ZnAu2Pt (#123) by DFT (r2SCAN) → mean interband ε″ (800–2500 nm) 38
Ti2ZnGa3 (Cmmm) by DFT (r2SCAN) → mean interband ε″ (800–2500 nm) 25
Pd6ScCa (#123) by DFT (r2SCAN) → mean interband ε″ (800–2500 nm) 15
Zn4Rh2GeSi (#187) by DFT (r2SCAN) → mean interband ε″ (800–2500 nm) 12
TaHf3N (#31) by DFT (r2SCAN) → mean interband ε″ (800–2500 nm) 30
Sn3AgPd12 (#123) by DFT (r2SCAN) → mean interband ε″ (800–2500 nm) 51
C40 NbGe2 by DFT (r2SCAN) → mean interband ε″ (800–2500 nm) 24
In5RuSc6 (#65) by DFT (r2SCAN) → mean interband ε″ (800–2500 nm) 38
Pd8Se2S (#12) by DFT (r2SCAN) → mean interband ε″ (800–2500 nm) 39
RuNi2Ti3 (#123) by DFT (r2SCAN) → mean interband ε″ (800–2500 nm) 37
Sn5Pt5Zr4Sc (#160) by DFT (r2SCAN) → mean interband ε″ (800–2500 nm) 3.7
Zn5Ir6Ti (#65) by DFT (r2SCAN) → mean interband ε″ (800–2500 nm) 23